Computed values

VAg20Au15 (Pmm2), isolated V solute atom by r²SCAN (remark: with the V on Ag) -> enthalpy of solution of the dopant 0.40 eV, dopant ΔH_sol at saturation 0.68 eV, ΔV per solute atom -1.0 Å3, binding energy E_bind between a dopant atom and a vacancy 0.00 eV